{"compound": "Al2Re10W3V5", "space_group": "I4/mmm, tetragonal", "system": "(112)-oriented surface", "method": "DFT (r2SCAN)", "surface energy per unit area [J m⁻²]": 3.79}
{"compound": "CaSrSi", "space_group": "Pnma, orthorhombic", "system": "for T = 300 K", "method": "DFT (r2SCAN)", "upper cut-off frequency enclosing 50% of the integrated spectral thermal conductivity κ(ω) for 100 nm grains [cm⁻¹]": 56, "upper cut-off frequency enclosing 90% of the integrated spectral thermal conductivity κ(ω) for 100 nm grains [cm⁻¹]": 179}
{"compound": "Sn3(PO4)2 (tin(II) phosphate)", "space_group": "C2/c, monoclinic", "method": "DFT (r2SCAN)", "density [g cm⁻³]": 4.38, "lab value": "Sn3(PO4)2 (amorphous): density 3.823 g/cm³ (290 K)"}
{"compound": "IrRhHf", "space_group": "P6_3/mmc, hexagonal", "method": "DFT (r2SCAN)", "mean interband ε″ (800–2500 nm)": 25}
{"compound": "YTlOSe", "space_group": "P4/nmm, tetragonal", "method": "r2SCAN+rVV10 shifted to the HSE06 gap", "static refractive index n(0)": 2.96, "ion-clamped dielectric constant": 8.78, "index of refraction at 589 nm": 3.60, "birefringence in the long-wavelength limit": 0.185, "Δn(589 nm)": 0.504, "lowest photon energy with direct absorption coefficient α_dir ≥ 1 μm⁻¹ [eV]": 1.89}
{"compound": "Co4CuS8", "space_group": "F-43m, cubic", "method": "DFT (r2SCAN)", "formation energy per atom [eV/atom]": -0.43}
{"compound": "GaZn2Cu3", "space_group": "Pmma, orthorhombic", "method": "DFT (r2SCAN)", "density [g cm⁻³]": 8.53, "decomposition energy (negative if stable) [meV/atom]": 27, "cohesive energy of the solid [eV/atom]": 3.01, "total density of states (TDOS) at EF [per eV per atom]": 0.25}
{"compound": "AuAgCs4P2", "space_group": "C2/m, monoclinic", "method": "r2SCAN+rVV10", "Vzz at the Cs nucleus [×10²¹ V/m²]": -7.68, "Cs quadrupolar asymmetry parameter ηQ": 0.27, "Cs quadrupolar coupling constant CQ (absolute value) [MHz]": 0.637, "highest zero-field quadrupole resonance frequency of the Cs nuclei [MHz]": 0.135, "Vzz at the Ag nucleus [×10²¹ V/m²]": -25.0, "Ag quadrupolar asymmetry parameter ηQ": 0.04}
{"compound": "IrMnTiSi", "space_group": "F-43m, cubic", "method": "DFT (r2SCAN)", "ΔE_hull [meV/atom]": 80, "cohesive energy of the solid [eV/atom]": 5.66, "density [g cm⁻³]": 10.55, "SOC-corrected formation energy [eV/atom]": -0.731}
{"compound": "TaSnTiS6", "space_group": "Cm, monoclinic", "system": "two-dimensional crystal, 2-layer stack", "method": "r2SCAN+rVV10+SOC", "energy of cleavage [J m⁻²]": 0.33}
{"compound": "B", "space_group": "Pnnm", "method": "r2SCAN + spin-orbit coupling", "conductivity-to-relaxation-time ratio (undoped, a direction, 900 K) [×10¹⁸ per Ω m s]": 0.00045, "undoped conductivity σ along lattice vector b divided by scattering time τ at 900 K [×10¹⁸ per Ω m s]": 0.00048, "σcc/τ at zero doping and T = 900 K [×10¹⁸ per Ω m s]": 0.0017}
{"compound": "VTiSrO5", "space_group": "C2/c, monoclinic", "method": "DFT (r2SCAN)", "computed energy gap for the semiconducting spin direction [eV]": 3.30}
{"compound": "AlZr4PN2", "space_group": "P-6m2, hexagonal", "method": "DFT (r2SCAN)", "volume-normalized absorption cross section of a small nanosphere in water (400–700 nm) [μm²/μm³]": 13, "volume-normalized absorption cross section of a small nanosphere in water (700–1350 nm) [μm²/μm³]": 4.8}
{"compound": "GaMg2AsN4", "space_group": "Pmn2_1, orthorhombic", "method": "hybrid DFT (HSE06)", "computed minimum direct band gap [eV]": 3.59, "computed SOC-corrected band gap [eV]": 3.59, "density [g cm⁻³]": 4.41, "decomposition energy (negative if stable) [meV/atom]": 12}
{"compound": "RuNaO3", "space_group": "R-3, rhombohedral", "method": "r2SCAN shifted to the HSE06 gap", "computed E_onset − Eg [eV]": 0.07, "lowest photon energy with direct absorption coefficient α_dir ≥ 10 μm⁻¹ [eV]": 2.73, "α at 589 nm (direct transitions only) [per μm]": 0.00, "ideal PCE at 0.5 μm absorber thickness (direct transitions only) [%]": 14.5}
{"compound": "Bi2Pb3Te6", "space_group": "C2/m, monoclinic", "system": "(10-1)-oriented surface", "method": "r2SCAN+rVV10", "surface energy per unit area [J m⁻²]": 0.30}